PBEsol gives the (1 0 1) surface plane of NiAuIn₄ (P4/mmm) (14.6 Å film) a specific surface energy of 0.84 J/m².
SOGGA gives the (11-20) surface of YAu2In (P63/mmc) (9.4 Å film) (remark: doubtful: it includes the strain energy of another functional's geometry) a specific surface energy of 1.24 J/m².
r2SCAN predicts that the (310) surface of TaNb4Fe4Si4 (I4/m) has a specific surface energy of 2.67 J/m².
r2SCAN gives the (011̄4) surface plane of Tl₃InSb₂Te₂Se₄ (P3̄m1) a specific surface energy of 0.21 J/m².
r2SCAN+D3(BJ) gives the (0 0 1) surface plane of BaIrAs₂ (Cmcm) (4.5 Å film) a specific surface energy of 0.75 J/m².
r2SCAN+rVV10 gives the (2 0 1̄) surface plane of ordered AgInTe₁.₅S₀.₅ (C2) a specific surface energy of 0.44 J/m².
r2SCAN gives the (001) surface of Ce2CrN3 (Immm) (ending in N over Ce) a specific surface energy of 1.40 J/m².
r2SCAN gives the (1 1 0) surface plane of chalcopyrite beryllium silicon nitride (I4̄2d) (terminated by BeSiN₂ over BeSiN₂) a specific surface energy of 2.72 J/m².